Computed values

rhombohedral BrCaNSr [R3m, No. 160] by r²SCAN => formation enthalpy -1.63 eV per atom
cubic AlMnNiPd [F-43m, No. 216] by r²SCAN => average Bader volume of Mn 10.8 Å3, average Bader volume of Ni 15.1 Å3, average Bader volume of Pd 20.4 Å3, average Bader volume of Al 7.0 Å3
orthorhombic P4PtSr3 [Immm, No. 71] by GGA-PBEsol => magnetic moment per atom 0.00 μ_B/atom
LaFeZnAl2 [P4/mmm] by r²SCAN => critical temperature for antiferromagnetic order 613 K, molecular-field ordering temperature 793 K, magnon bandwidth 342 meV, max. magnon speed 120 km s⁻¹
orthorhombic molybdenum dioxide [Pnma, No. 62] by r²SCAN => magnetic moment per atom 0.00 μ_B/atom
tetragonal AlCuPt2 [P4/mmm, No. 123] by r²SCAN => Fermi-level density of states g(E_F) in the presence of SOC 0.19 per eV per atom, cohesive energy including spin-orbit coupling 5.17 eV per atom
tetragonal Br5ClCs2Li4 [I-42m, No. 121], [100], [001] shear strain component = +3.6% by PET-MAD-S 1.6 (machine-learned potential) => strain energy E_s 1.550 meV/atom, shear stress 0.474 GPa
V3WSi2 [Fmm2] by r2SCAN+SOC => formation enthalpy -0.40 eV per atom
monoclinic Ga5In6Sn [C2/m, No. 12] by r²SCAN => ε″ (interband, 3 eV) 8.1, ε″ (interband, 5 eV) 1.5
hexagonal CoFeP [P-62m, No. 189] by r²SCAN => ε″ (interband, 0.5 eV) 10, ε″ (interband, 0.75 eV) 23, ε″ (interband, 1 eV) 37, ε″ (interband, 1.25 eV) 48, ε″ (interband, 1.5 eV) 34, ε″ (interband, 2 eV) 25
tetragonal ScSn2Zr3 [P-4m2, No. 115] by r²SCAN => 3d-projected local density of states at the Fermi level per eV per scandium atom 0.41, 4d-projected local density of states at the Fermi level per eV per zirconium atom 0.75, 5s-projected local density of states at the Fermi level per eV per tin atom 0.004, 5p-projected local density of states at the Fermi level per eV per tin atom 0.096
monoclinic tungstic oxide [P2_1/c, No. 14], [001], [010] shear strain component = +1.2% by PET-OMat-S (machine-learned potential) => minimum optical phonon frequency ω_min at the Γ point (imaginary modes negative) -31.33 cm-1